When PrY₇MnIn₃ in P6₃mc is calculated with DFT-PBE, the unit cell volume is 677.5 Å³, the number of formula units Z is 2 and the volume per atom is 28.23 Å³. We ran DFT-r2SCAN on B₃As₂Sb in I-4m2 and found that its unit cell volume is 181.7 Å³, its number of formula units Z is 2 and its volume per atom is 15.14 Å³. We ran DFT-r2SCAN on Ge4S2SeTe in C2/m and found that its unit cell volume is 351.8 Å³, its number of formula units Z is 2 and its volume per atom is 21.99 Å³. When LaBi₂ in C2/m is calculated with r2SCAN+rVV10, the unit cell volume is 384.4 Å³ and the number of atoms in the cell is 12. We ran DFT-r2SCAN on Li₄MgAs₂ in R-3m and found that its unit cell volume (hexagonal axes, 21 atoms) is 342.1 Å³ and its volume per atom is 16.29 Å³. We ran r2SCAN+rVV10 on HfZrCl8 in P2 and found that its unit cell volume (10 atoms) is 270.1 Å³. When PbCdSe₂ in Cm is calculated with DFT (LDA) (remark: doubtful), the unit cell volume (Z = 2) is 198.5 Å³ and the volume per atom is 24.82 Å³. When Cs2RbBi2NbV2O12 in C2/c is calculated with DFT-PBEsol, the unit cell volume is 1411 Å³ and the number of formula units Z is 4. We ran PET-OMat-S (machine-learned potential) on Y₂Cu₂Cd in Immm and found that its unit cell volume (Z = 2) is 211.4 Å³. We ran DFT-r2SCAN on Ni₈IrS₈ in Fm-3m and found that its unit cell volume is 991.4 Å³ and its number of atoms in the cell is 68. When AgLiAl2Se4 in I-4 is calculated with DFT-PBEsol, the unit cell volume is 374.9 Å³, the number of atoms in the cell is 16 and the volume per atom is 23.43 Å³. We ran SCAN on In₁₀AlGaN₁₂ in I-42m and found that its unit cell volume is 705.0 Å³ and its number of formula units Z is 2. We ran DFT-r2SCAN on VRu2TaO8 in Cmm2 and found that its unit cell volume is 253.6 Å³ and its number of atoms in the cell is 24. We ran DFT-PBEsol on LiMgPtSn in F-43m and found that its unit cell volume (Z = 4) is 263.9 Å³ and its volume per atom is 16.50 Å³. When Hf₃Zr₃RuS in P1 is calculated with PET-OMat-S (machine-learned potential), the unit cell volume (Z = 1) is 165.7 Å³. When CuAu-ordered Ga₂SbAs is calculated with SevenNet-l3i5 (machine-learned potential), the unit cell volume is 106.4 Å³ and the number of formula units Z is 1.